- SiO2 [Fd-3m], electrons: HSE06 + SOC S (600 K, doping 1e+18 cm⁻³) -518 μV/K, S (600 K, doping 1e+19 cm⁻³) -322 μV/K, S (600 K, doping 1e+20 cm⁻³) -142 μV/K
- C14H10N8S2 [P-1]: r²SCAN+rVV10 ΔE$_{hull}$ 326 meV/atom, E$_{coh}$ 5.01 eV/atom, mass density 1.62 g cm⁻³
- Co$_2$Pt$_2$Ni$_3$ [C2/m], under uniaxial strain of +1.6% in the [010] direction: DFT-PBEsol longest Ni bond length in the first coordination shell 2.610 Å, strain averaged over the two transverse directions -0.582 %
- Ni$_5$Pd$_6$Cu [Immm]: DFT-r2SCAN heat of formation 0.02 eV/atom
- LaSc$_3$Co [Pm$\bar{3}$m]: DFT-r2SCAN principal component of the electric field gradient at the lanthanum site 0.00 ×10²¹ V/m², principal component of the electric field gradient at the scandium site -6.23 ×10²¹ V/m², (V$_{xx}$ − V$_{yy}$)/V$_{zz}$ at the Sc site 0.00, Sc quadrupolar coupling constant C$_Q$ (absolute value) 33.2 MHz, highest nuclear quadrupole resonance frequency of scandium 7.11 MHz, principal component of the electric field gradient at the cobalt site 0.00 ×10²¹ V/m²
- FeCo$_2$Ni$_3$ [P2$_1$/m]: r²SCAN + SOC MAE density 1.18 MJ/m³, MAE 0.080 meV per magnetic atom, anisotropy field 1.9 T, magnetic hardness parameter κ 0.77, theoretical (BH)_max 491 kJ/m³, magnetization due to electron spin 1.57 T
- TiRuS$_3$ [P$\bar{3}$1c]: r²SCAN+rVV10 heat of formation -1.14 eV/atom
- SrLaAg$_2$Si$_2$ [P$\bar{3}$m1]: DFT-PBEsol electrical resistivity at 300 K 38.8 μΩ-cm